crystal; method; result
ZrSeS on PtSeS; r²SCAN+rVV10 with HSE06 band edges; conduction band offset ΔE_c (positive if lower in PtSeS) -0.268 eV
ZrSe2/ZrS2 vdW heterojunction; r²SCAN+rVV10 with HSE06 band edges; conduction band offset ΔE_c (positive if lower in ZrS2) 0.0824 eV
MoTeSe/InSe vdW heterojunction; r²SCAN+rVV10 with HSE06 band edges; conduction band offset ΔE_c (positive if lower in InSe) -0.126 eV
PtSeTe on Mo0.75W0.25Se2; r²SCAN+rVV10 with HSE06 band edges; conduction band offset ΔE_c (positive if lower in Mo0.75W0.25Se2) -0.024 eV
ScOBr/HfS3 vdW heterojunction; r²SCAN+rVV10 with HSE06 band edges; conduction band offset ΔE_c (positive if lower in HfS3) 1.32 eV
GaTe/MoxW1−xS2 (x = 0.75) vdW heterojunction; r²SCAN+rVV10 with HSE06 band edges; conduction band offset ΔE_c (positive if lower in Mo0.75W0.25S2) 0.542 eV
WS2/SnS2 vdW heterojunction; r²SCAN+rVV10 with HSE06 band edges; conduction band offset ΔE_c (positive if lower in SnS2) 1.11 eV
ScOBr/MoTe2 vdW heterojunction; r²SCAN+rVV10 with HSE06 band edges; conduction band offset ΔE_c (positive if lower in MoTe2) 0.399 eV
MoxW1−xSe2 (x = 0.5)/MoTe2 vdW heterojunction; r²SCAN+rVV10 with HSE06 band edges; conduction band offset ΔE_c (positive if lower in MoTe2) 0.0603 eV
Cu2WS4 on MoSTe; r²SCAN+rVV10 with HSE06 band edges; conduction band offset ΔE_c (positive if lower in MoSTe) -0.560 eV
HfS2/MoTeSe vdW heterojunction; r²SCAN+rVV10 with HSE06 band edges; conduction band offset ΔE_c (positive if lower in MoTeSe) -0.644 eV
GaTe/BiOBr vdW heterojunction; r²SCAN+rVV10 with HSE06 band edges; conduction band offset ΔE_c (positive if lower in BiOBr) 1.311 eV